## H|Si3|Cl at +1% strain with 18×10¹² holes per cm²
LDA (charged gate) results
bandgap Stark shift: -46 meV
VG: -1.77 V
SiO₂-equivalent thickness of the total gate capacitance: 1.73 nm

## CN|Si2|CN at +2% strain with 20×10¹² holes per cm²
LDA (charged gate) results
bandgap Stark shift: -8 meV
VG: -6.37 V
SiO₂-equivalent thickness of the total gate capacitance: 1.70 nm

## H|Si3|Br at −2.6% strain with 5×10¹² electrons per cm²
DFT-r2SCAN results
bandgap Stark shift: -58 meV

## CH3|Si6|CN at −3% strain with 20×10¹² electrons per cm²
LDA (rigid bands) results
bandgap Stark shift: -69 meV
VG: 3.06 V
SiO₂-equivalent thickness of the total gate capacitance: 1.77 nm